compound  space group  functional  CIE 1976 lightness  CIELAB a* (+ red, − green)  CIELAB yellow-blue coordinate b*  chroma (C*ab)
Pt3CaAs  P4/nmm, No. 129  r2SCAN  80  0.00  2  2
TaScP  Pnma, No. 62  r2SCAN  76  1  5  5
ZnFe2  Cmcm, No. 63  r2SCAN  79  2  1  2
MnNbSi  P-62m, No. 189  r2SCAN  77  0.00  3  3
Ga2Ru3Sc  Cmmm, No. 65  r2SCAN  71  0.00  -4  4
Bi3Ag2Sr3  Cmcm, No. 63  r2SCAN+rVV10  71  1  -6  6
CmIr3P  I4mm, No. 107  r2SCAN  78  1  2  2
CuCa2GeSi2  Fmmm, No. 69  r2SCAN  72  -1  -4  4
Y4SbTe2S  P2/m, No. 10  r2SCAN+rVV10  60  0.00  3  3
TiTeS  P21/m  r2SCAN+rVV10  66  6  5  8
copper germanium sulfide (Cu2GeS3)  Imm2, No. 44  r2SCAN  59  3  -1  3
VPt  P4/mmm  r2SCAN  83  0.00  1  1
YNiRuGa2  I-4m2  r2SCAN  78  -1  11  11
iridium trioxide (IrO3)  P6_322, No. 182  r2SCAN  76  6  0.00  6
In2AuTe4  P3m1, No. 156  r2SCAN+rVV10  64  1  -3  3
Zn4Sc5Y  P4/mmm, No. 123  r2SCAN  75  2  0.00  2